DFT results

At the r2SCAN meta-GGA level, NiPdIn₂ (Pmmm) (Pmmm ordering) shows an energy of formation of -0.33 eV per atom.
At the r2SCAN meta-GGA level, BaCuP (P2₁3) shows an energy of formation of -0.87 eV per atom.
According to r2SCAN+U, DyCrTeO₆ (P3̄1c) has an energy of formation of -2.42 eV per atom.
According to DFT-LDA, PtAuSe₂ (P2/m) has an energy of formation of 0.04 eV per atom.
At the HSE06 hybrid DFT level, HfTiFe₃P₂ (R3m) shows an energy of formation of -0.30 eV per atom.
According to r2SCAN meta-GGA, LiTb4Ga6Al6 (Im-3m) has an energy of formation of -0.54 eV per atom.
According to r2SCAN meta-GGA, Ca₄Ga₂SnN₆ (C2/m) has an energy of formation of -0.78 eV per atom.
At the r2SCAN+rVV10 level, BiSnTe₂ (Cmcm) shows an energy of formation of -0.16 eV per atom.
According to optB86b-vdW, TiW₂Mn (F4̄3m) (remark: doubtful: it includes the strain energy of another functional's geometry) has an energy of formation of -0.11 eV per atom.
At the DFT (PBEsol) level, LiAg2InCl6 (R3) shows an energy of formation of -1.01 eV per atom.
At the r2SCAN meta-GGA level, NbIrAuZn (P4mm) shows an energy of formation of -0.38 eV per atom.
At the r2SCAN meta-GGA level, SrRh₂Se₆ (P3̄1m) shows an energy of formation of -0.63 eV per atom.
At the r2SCAN+rVV10 level, CsRbIn2Cl8 (I-4) shows an energy of formation of -1.76 eV per atom.
According to DFT (PBEsol), Rb₂SeSO₅ (P1) has an energy of formation of -1.46 eV per atom.
At the r2SCAN meta-GGA level, V₆Mo₃ZnSn₂ (Immm) (remark: doubtful) shows an energy of formation of -0.01 eV per atom.
At the PET-OMat-S (machine-learned potential) level, Mg₂Hg₄Se₅Te (P3m1) shows an energy of formation of -0.51 eV per atom.
According to PET-OMat-S (machine-learned potential), CoPS (Pca21) has an energy of formation of -0.58 eV per atom.
At the DFT-LDA level, Ba2Sr2IrS6 (R32) (remark: doubtful: it includes the strain energy of another functional's geometry) shows an energy of formation of -1.84 eV per atom.
At the r2SCAN meta-GGA level, CeAm₅N₆ (C2/m) shows an energy of formation of -1.37 eV per atom.
According to r2SCAN meta-GGA, Sc₅Hf₂Zr₄ (C2/m) has an energy of formation of 0.06 eV per atom.
At the SevenNet-0 (machine-learned potential) level, ZrRuFeGe (F-43m) shows an energy of formation of -0.42 eV per atom.
According to r2SCAN meta-GGA, Zr₅Pd (Cmmm) has an energy of formation of -0.16 eV per atom.
At the r2SCAN+rVV10 level, CsTlNpTe₃ (P2₁/m) shows an energy of formation of -1.00 eV per atom.
According to r2SCAN meta-GGA, MgIr₄Zn₂Ga (P4/mmm) has an energy of formation of -0.34 eV per atom.
According to r2SCAN meta-GGA, Sc₄BiTe₃ (Pmmm) has an energy of formation of -1.18 eV per atom.
At the r2SCAN meta-GGA level, Zr₂Fe₂Co₁₅ (R3̄m) shows an energy of formation of -0.09 eV per atom.
At the r2SCAN meta-GGA level, NaBaAgPbSe₄ (I4̄) shows an energy of formation of -0.99 eV per atom.
According to r2SCAN meta-GGA, Sc₃Cu₂Si₄ (C2/m) has an energy of formation of -0.67 eV per atom.
According to HSE06 hybrid DFT, Ca₂AlTaO₆ (P2₁/c) has an energy of formation of -3.17 eV per atom.
According to HSE06 hybrid DFT, BaAs₃ (P2₁/c) has an energy of formation of -0.72 eV per atom.
According to MACE-MPA-0 (machine-learned potential), Sc3AlC (P63/mmc) has an energy of formation of -0.51 eV per atom.
At the r2SCAN meta-GGA level, YAuGa (Imm2) shows an energy of formation of -0.92 eV per atom.